Simulation summary

Q: What does GGA-PBEsol give for AsIPdPt [P3m1]?
A: The volume of the conventional unit cell is 81.70 Å³ and the number of formula units Z is 1.

Task: estimate the HSE result for Al2Ir [P-62m].
Answer: unit cell volume 129.4 Å³ and number of formula units Z 3

Q: What does rVV10 give for O6RbTe2Y [Pnma]?
A: The conventional cell volume is 720.4 Å³ and the number of atoms in the cell is 40.

Q: What does DFT-LDA give for AlO3Sb [R3m]?
A: The unit cell volume (hexagonal axes) is 163.9 Å³ and the number of formula units Z is 3.

Task: estimate the DFT-LDA result for hexagonal GaTe.
Answer: cell volume (8 atoms) 234.7 Å³

Q: What does DFT-LDA give for At3KRb2 [P-3m1]?
A: The cell volume V is 280.1 Å³ and the number of formula units Z is 1.

Q: What does GGA-PBEsol give for HfPtPd2 [I4/mmm]?
A: The volume of the conventional unit cell is 125.6 Å³ and the number of formula units Z is 2.

Task: estimate the HSE result for MgCd3Zr4Zn4 [I4mm].
Answer: unit cell volume 473.1 Å³ and number of formula units Z 2

Q: What does r²SCAN give for Y3PdPt2Sn3 [P-62m]?
A: The unit-cell volume is 194.8 Å³ and the number of formula units Z is 1.

Task: estimate the revPBE result for B5BaKO9 [P2_1/c].
Answer: unit cell volume (64 atoms) 867.8 Å³

Q: What does r²SCAN give for Bi18N18NaZr27 [P3m1]?
A: The volume of the unit cell is 1306 Å³ and the number of formula units Z is 1.

Task: estimate the r²SCAN result for MoZn4Zr [F-43m].
Answer: unit cell volume 358.4 Å³, number of atoms in the cell 24 and volume per atom 14.93 Å³

Q: What does GGA-PBE give for Mn2O6S [P-42m]?
A: The unit cell volume is 266.8 Å³ and the number of atoms in the cell is 18.

Task: estimate the r²SCAN result for CLaO [C2/m].
Answer: unit-cell volume 206.9 Å³ and number of formula units Z 4

Task: estimate the GGA-PBEsol result for CdHgSSe [Pmm2].
Answer: unit-cell volume 106.8 Å³ and number of atoms in the cell 4

Q: What does DFT-LDA give for Si [Ia-3]?
A: The cell volume V (16 atoms) is 282.4 Å³ and the volume per atom is 17.65 Å³.